Calculated properties

I-gold monobromide (I4_1/amd) / PET-MAD-S 1.6+D3(BJ) (machine-learned potential) / unit cell volume (Z = 8) 445.6 Å³ / volume per atom 27.85 Å³
orthorhombic Pd3Ti2 (Cmcm) / PET-OMAD-S (machine-learned potential) / unit cell volume (Z = 4) 300.5 Å³ / volume per atom 15.02 Å³
hexagonal WTa4N5 (P-6m2) / PBEsol / unit cell volume (Z = 1) 105.1 Å³
HgSe (Cmc21) / r²SCAN+SOC / unit cell volume (Z = 4) 234.1 Å³
tetragonal ZnVZr (P4mm) / r2SCAN / unit cell volume 1004 Å³ / number of atoms in the cell 60 / volume per atom 16.74 Å³
La4PtNi2Pd (Pmm2) / HSE06 / unit cell volume 195.3 Å³ / number of formula units Z 1
Cu3Bi (I4/mmm) / PET-OMAD-S (machine-learned potential) / unit cell volume (8 atoms) 122.7 Å³
monoclinic In5BAs6 (Pm) / PET-OMAD-S (machine-learned potential) / unit cell volume 305.2 Å³ / number of formula units Z 1
YCu2BiO2Se2 (Cmm2) / MACE-MPA-0 (machine-learned potential) / unit cell volume 835.6 Å³ / number of formula units Z 6
SnSi3 (Cm) / PBEsol / unit cell volume 186.5 Å³ / number of formula units Z 2
rhombohedral Sc10RbO3 (R3m) / r2SCAN / unit cell volume (hexagonal axes) 837.1 Å³ / number of formula units Z 3
CaGe2O5 (P-1) / r2SCAN / unit cell volume 181.8 Å³ / number of atoms in the cell 16
orthorhombic FeCrBSb (Pmn2_1) / PBE / unit cell volume (Z = 2) 110.1 Å³
monoclinic BiLa3O3 (C2/m) / SevenNet-l3i5+D3(BJ) (machine-learned potential) / unit cell volume 625.8 Å³ / number of formula units Z 4
Sn2C3 (Imm2) / rev-vdW-DF2 / unit cell volume (Z = 4) 273.2 Å³
tetragonal Hg3Mg2S5 (I-4m2) / r²SCAN+rVV10 / unit cell volume 484.6 Å³ / number of formula units Z 2 / volume per atom 24.23 Å³
tetragonal PdRb2H2 (I4/mmm) / r2SCAN / unit cell volume (10 atoms) 236.6 Å³ / volume per atom 23.66 Å³
monoclinic In2Rb2As2O (C2/m) / PBEsol / unit cell volume (Z = 2) 379.6 Å³
tetragonal Ag2InSb (P4/mmm) / LDA / unit cell volume 88.70 Å³ / number of formula units Z 1
monoclinic Y6P3Te2S (C2/m) / vdW-DF3-opt1 / unit cell volume 576.3 Å³ / number of formula units Z 2
monoclinic Cs2Ge2S5 (C2/c) / r²SCAN+rVV10 / unit cell volume 2236 Å³ / number of formula units Z 8
rhombohedral Sn7Mg2Te10 (R-3m) / r2SCAN / unit cell volume (hexagonal axes, 57 atoms) 1893 Å³
ScMgPtAg (F-43m) / r2SCAN / unit cell volume 281.3 Å³ / number of formula units Z 4
tetragonal HfMg2O4 (P4_122) / r²SCAN+rVV10 / unit cell volume (28 atoms) 323.4 Å³